DFT results

CdZn4Se2Te3 (R3m) was studied in DFT-HSE06, where its unit-cell volume (hexagonal axes) equals 833.2 Å³ and its number of formula units Z equals 3.
Within DFT (LDA), PbGeAs2 (R3m) is found to have a volume of the unit cell (hexagonal axes, 12 atoms) of 349.3 Å³.
tungsten disilicide (WSi2) (Fm-3m) was studied in DFT-PBEsol, where its unit cell volume (12 atoms) equals 199.0 Å³.
HfZrMoO6 (Cm) was studied in MACE-MPA-0+D3(BJ) (machine-learned potential), where its unit-cell volume (Z = 2) equals 207.5 Å³.
Within DFT-r2SCAN, In7GaN5Sb3 (R3m) is found to have a unit-cell volume (hexagonal axes, Z = 3) of 1013 Å³.
Within DFT-PBE, NbPb2CGe2 (P3m1) is found to have a conventional cell volume (Z = 1) of 137.6 Å³.
Within DFT-r2SCAN, Sr2RhC2 (P-3m1) is found to have a unit cell volume (Z = 1) of 104.8 Å³.
Within DFT-r2SCAN, Y4Ge7 (C222_1) is found to have a unit cell volume (44 atoms) of 939.8 Å³.
Ni2FeS3 (P6_3/mcm) was studied in DFT-r2SCAN, where its conventional cell volume (12 atoms) equals 174.6 Å³ and its volume per atom equals 14.55 Å³.
Within rev-vdW-DF2, silicon ditelluride (SiTe2) (Ibam) is found to have a cell volume V of 403.0 Å³ and a number of atoms in the cell of 12.
Sr3Cr2Ir2O12 (Pn-3m) was studied in DFT-r2SCAN, where its unit cell volume equals 457.5 Å³ and its number of formula units Z equals 2.
BiInO2Te (I4mm) was studied in SevenNet-l3i5 (machine-learned potential), where its volume of the unit cell (Z = 2) equals 195.2 Å³.